First-principles data

- Be in P6$_{3}$/mmc: r2SCAN+rVV10 volume of the conventional unit cell 15.83 Å³, number of atoms in the cell 2, volume per atom 7.914 Å³
- hafnium titanium vanadium silicide HfTiV$_{2}$Si$_{8}$ in Cm: PET-OMat-S (machine-learned potential) cell volume V 342.5 Å³, number of formula units Z 2, volume per atom 14.27 Å³
- rubidium tin iodide Rb$_{2}$SnI$_{5}$ in Cm: r2SCAN+rVV10 cell volume 783.2 Å³, number of atoms in the cell 16
- barium strontium gallium hydride BaSrGa$_{2}$H$_{10}$ in Imm2: SevenNet-l3i5 (machine-learned potential) unit-cell volume 373.2 Å³, number of atoms in the cell 28
- intermetallic CaYbSn$_{2}$ in P4/mmm: DFT (r2SCAN) cell volume V 108.3 Å³, number of atoms in the cell 4
- silver copper tantalum sulfide AgCu$_{2}$TaS$_{4}$ in P$\bar{4}$2m: DFT (r2SCAN) cell volume V 183.4 Å³, number of formula units Z 1, volume per atom 22.93 Å³
- intermetallic Co$_{3}$PtNi$_{2}$ in P3m1: DFT-PBEsol volume of the unit cell 68.57 Å³, number of formula units Z 1, volume per atom 11.43 Å³
- TaNiGa in P-6m2: PET-OMat-S (machine-learned potential) unit cell volume 43.20 Å³, number of formula units Z 1, volume per atom 14.40 Å³
- intermetallic SrNiIrAl$_{5}$ in Imm2: DFT (r2SCAN) volume of the conventional unit cell (16 atoms) 291.5 Å³
- intermetallic ScAg$_{2}$Zn in P4mm: PET-OMAD-S (machine-learned potential) unit cell volume (Z = 1) 68.69 Å³
- C49-TiSi$_{2}$: r2SCAN+SOC cell volume V 170.0 Å³, number of formula units Z 4
- MgLaPdSi2 in I-4m2: DFT-PBEsol cell volume (10 atoms) 187.9 Å³
- intermetallic ScCoPt$_{2}$ in P4/mmm: DFT-PBEsol cell volume V (4 atoms) 58.06 Å³
- cobalt tungsten telluride CoWTe$_{4}$ in P6$_{3}$/mmc: r2SCAN+rVV10 cell volume (12 atoms) 293.2 Å³, volume per atom 24.43 Å³
- iron silicide Fe$_{65}$Si$_{63}$ in Pm$\bar{3}$m: DFT (r2SCAN) volume of the unit cell 1298 Å³, number of atoms in the cell 128
- intermetallic La$_{4}$Pb$_{3}$ in I$\bar{4}$3d: DFT-PBE cell volume 982.0 Å³, number of atoms in the cell 28
- Cu$_{3}$AsTe$_{4}$ in P$\bar{4}$3m: r2SCAN+rVV10 volume of the unit cell 208.9 Å³, number of atoms in the cell 8
- nickel iron oxide NiFe$_{2}$O$_{4}$ in P4$_{1}$22: r2SCANh unit cell volume 286.7 Å³, number of atoms in the cell 28
- As$_{2}$S$_{2}$Te in I4$_{1}$md: r2SCAN+D3(BJ) volume of the conventional unit cell 551.9 Å³, number of formula units Z 4, volume per atom 27.59 Å³
- intermetallic TiAl$_{2}$ in Cmmm: DFT-PBEsol unit cell volume (12 atoms) 186.8 Å³
- Ti3NbMo4 in P4/mmm: DFT-PBEsol conventional cell volume (Z = 1) 124.4 Å³
- calcium lanthanum sulfide CaLaS$_{2}$ in P4/mmm: DFT (r2SCAN) cell volume (Z = 1) 97.98 Å³, volume per atom 24.49 Å³
- strontium palladium oxide SrPdO$_{3}$ in P6$_{3}$mc: DFT-PBEsol volume of the unit cell 137.2 Å³, number of atoms in the cell 10
- holmium manganese oxide HoMnO$_{3}$ in P6$_{3}$cm: RPBE unit cell volume 384.3 Å³, number of formula units Z 6